Cmcm SnSe(010) on I4mm Pb2ZrTiO6(110) [perovskite (100)] was studied in r2SCAN+rVV10 with HSE06 band edges, where its E<sub>v</sub>(SnSe) - E<sub>v</sub>(Pb<sub>2</sub>ZrTiO<sub>6</sub>) equals 1.83 eV.
Ba<sub>6</sub>SiGeO<sub>2</sub> (space group I-42m, tetragonal) (+3% strain applied along the [110] axis) was studied in DFT-HSE06, where its theoretical energy band gap equals 0.29 eV.